Compound & Symmetry & System & Functional & Remark & Result & experiment \\
\hline
BaAu$_{2}$O$_{2}$ & I4$_{1}$/amd, no. 141 & - & GGA-PBEsol & - & heat of formation -1.13 eV/atom & - \\
amorphous Si64N36 at 2.818 g/cm³ & - & - & r2SCAN+rVV10 & a learned potential made the glass & Young's modulus of elasticity 187.066 GPa; mean coordination number 3.677; average nearest-neighbor bond length 1.991 Å; ΔE$_{f}$ -0.525 eV/atom; P 2.195 GPa & - \\
HfMoSi2C4 & P3m1 & - & SevenNet-0 (machine-learned potential) & - & heat of formation -0.08 eV/atom & - \\
RbKZrF$_{6}$ & P312, no. 149 & - & HSE06+BSE & - & lowest direct exciton binding energy 3.914 eV; E$_{X}$ (lowest bright state) 6.150 eV; n at 589 nm including e–h interaction 1.466 & - \\
ferroelectric NaNO$_{2}$ & - & - & HSE & - & calculated energy gap 4.40 eV & optical gap 3.14 eV (293 K) \\
Mg$_{8}$Mn$_{3}$O$_{11}$ & R$\bar{3}$m, no. 166 & - & r2SCAN+U & - & largest atomic magnetic moment 4.24 Bohr magnetons; magnetization 0.00 T; ferromagnetic stabilization energy relative to the lowest competing magnetic order -48 meV per magnetic atom & - \\
Cu2CdSnTe2S2 & Fmm2 & - & r2SCAN+SOC & The undoped crystal's own electrons and holes change the coefficient by 10 μV/K or more up to 10¹⁹ per cm³ at 300 K, up to 10²⁰ at 600 K and up to 10²⁰ at 900 K, and the second set's often at heavier doping and lower temperature too. Those values, of which some even have their sign reversed, hang on the gap, and on giving electrons and holes the same relaxation time. r2SCAN usually makes a gap too narrow. HSE06 gives these bands a gap of 0.53 eV & undoped electrical conductivity over relaxation time along the a axis at room temperature 0.44 ×10¹⁸ per Ω m s; undoped electrical conductivity over relaxation time along the a axis at 600 K 2.2 ×10¹⁸ per Ω m s; undoped electrical conductivity over relaxation time along the a axis at 900 K 5.4 ×10¹⁸ per Ω m s; ratio of b-axis electrical conductivity to relaxation time at room temperature without doping 0.27 ×10¹⁸ per Ω m s; ratio of b-axis electrical conductivity to relaxation time at 600 K without doping 1.4 ×10¹⁸ per Ω m s; ratio of b-axis electrical conductivity to relaxation time at 900 K without doping 3.4 ×10¹⁸ per Ω m s & - \\
LaGaAl3 & I4mm & (100) surface, 10.6 Å film & DFT-LDA & - & work function φ 3.91 eV & - \\